1. monoclinic CaCrLaO6Ti in Pc: r2SCAN theoretical density 5.43 g/cm3, formation energy with respect to competing phases 0 meV atom⁻¹, cohesive energy 6.43 eV atom⁻¹
2. Hf5H4S2 in I4/mmm: r2SCAN theoretical density 10.86 g/cm3, formation energy with respect to competing phases 68 meV atom⁻¹, cohesive energy 5.14 eV atom⁻¹, total DOS at the Fermi energy 0.24 per eV per atom
3. orthorhombic SSn in Ama2: r²SCAN+rVV10 theoretical density 5.13 g/cm3, cohesive energy 3.77 eV atom⁻¹ [experiment: SSn (Pnma): cohesive energy = 682 kJ/mol (heats of formation); SSn (herzenbergite, Pnma): density = 5.22 g/cm³]
4. non-crystalline Fe85Co5B5P5: r2SCAN (remark: a learned potential made the glass; some cells are partly ordered) mass per unit volume 7.45 g/cm3
5. K6Mn3Br14 in P3: r²SCAN+rVV10 theoretical density 3.33 g/cm3, formation energy with respect to competing phases 32 meV atom⁻¹, cohesive energy 3.11 eV atom⁻¹
6. orthorhombic GdIrO3 in Imma: r2SCAN theoretical density 9.99 g/cm3, formation energy with respect to competing phases 162 meV atom⁻¹, cohesive energy 6.08 eV atom⁻¹, total DOS at the Fermi energy 0.25 per eV per atom
7. Ge31Sb11S58 glass: r²SCAN+rVV10 (remark: a learned potential made the glass) mass per unit volume 3.48 g/cm3
8. cubic PtRhTiZn in F-43m: r2SCAN (remark: elastically unstable) theoretical density 11.9 g/cm3
9. rock-salt LaO in Fm-3m: r²SCAN+rVV10 theoretical density 7.62 g/cm3, formation energy with respect to competing phases -15 meV atom⁻¹, cohesive energy 6.67 eV atom⁻¹, total DOS at the Fermi energy 0.51 per eV per atom
10. Cu4GeO4 in Immm: r2SCAN theoretical density 6.30 g/cm3, formation energy with respect to competing phases 105 meV atom⁻¹, cohesive energy 4.27 eV atom⁻¹
11. Sb8Te74Se18 glass: r²SCAN+rVV10 (remark: a learned potential made the glass) density (d) 5.648 g/cm3, Young's modulus E 19.647 GPa, CN_avg 2.323, mean bond length 2.785 Å, formation energy 0.076 eV atom⁻¹
12. (SiO2)0.34(TiO2)0.07(TeO2)0.59 glass: r²SCAN+rVV10 (remark: a learned potential made the glass) mass per unit volume 4.44 g/cm3